DFT results

Crystal  Symmetry  Functional  Result
NH4CH2NS2  Pca21  r2SCAN+rVV10  shear modulus of elasticity 8.2 GPa; modulus of elasticity in tension 21.1 GPa; Poisson's ratio (μ) 0.28; density ρ 1.55 g/cm³; hydrostatic bulk modulus 15.8 GPa; universal anisotropy factor A_U 0.29
orthorhombic nickel molybdenum oxide (Ni2Mo3O12)  Pbcn  r2SCAN+U  shear modulus of elasticity 33 GPa; modulus of elasticity in tension 77 GPa
orthorhombic Pt2AuZn4 intermetallic  Cmmm  DFT-r2SCAN  shear modulus of elasticity 41.5 GPa; modulus of elasticity in tension 114 GPa; Poisson's ratio (μ) 0.37; density ρ 12.7 g/cm³; hydrostatic bulk modulus 144 GPa; universal anisotropy factor A_U 2.9
orthorhombic BiSbSe3  -  r2SCAN+rVV10  shear modulus of elasticity 15 GPa; modulus of elasticity in tension 39 GPa
monoclinic gallium titanium oxide (Ga2Ti2O7)  P2/m  DFT-r2SCAN  shear modulus of elasticity 88 GPa; modulus of elasticity in tension 229 GPa
tetragonal Cu4In intermetallic  I4/m  DFT-r2SCAN  shear modulus of elasticity 24.5 GPa; modulus of elasticity in tension 69.3 GPa; Poisson's ratio (μ) 0.41; density ρ 9.17 g/cm³; hydrostatic bulk modulus 132 GPa; universal anisotropy factor A_U 22
orthorhombic C16H12N2O8Zn  Fdd2  r2SCAN+rVV10  shear modulus of elasticity 7.7 GPa; modulus of elasticity in tension 20.9 GPa; Poisson's ratio (μ) 0.36; density ρ 1.87 g/cm³; hydrostatic bulk modulus 19.7 GPa; universal anisotropy factor A_U 9.7
tetragonal Mg4In intermetallic  I4/m  DFT-r2SCAN  shear modulus of elasticity 21 GPa; modulus of elasticity in tension 55 GPa
orthorhombic Sr2YCo2GaO7  Ima2  r2SCAN+U  shear modulus of elasticity 45.5 GPa; modulus of elasticity in tension 120 GPa; Poisson's ratio (μ) 0.32; density ρ 5.40 g/cm³; hydrostatic bulk modulus 112 GPa; universal anisotropy factor A_U 0.62
Y5Rh4In  P4/mmm  DFT-r2SCAN  shear modulus of elasticity 33.1 GPa; modulus of elasticity in tension 89.2 GPa; Poisson's ratio (μ) 0.35; density ρ 7.57 g/cm³; hydrostatic bulk modulus 96.3 GPa; universal anisotropy factor A_U 0.31
trigonal yttrium gallium titanium oxide (Y3Ga5TiO14)  P321  DFT-r2SCAN  shear modulus of elasticity 40.6 GPa; modulus of elasticity in tension 112 GPa; Poisson's ratio (μ) 0.38; density ρ 5.34 g/cm³; hydrostatic bulk modulus 154 GPa; universal anisotropy factor A_U 1.3
KSn(C2O4)F  P21/c  r2SCAN+rVV10  shear modulus of elasticity 11.8 GPa; modulus of elasticity in tension 29.8 GPa; Poisson's ratio (μ) 0.26; density ρ 3.41 g/cm³; hydrostatic bulk modulus 19.6 GPa; universal anisotropy factor A_U 3.1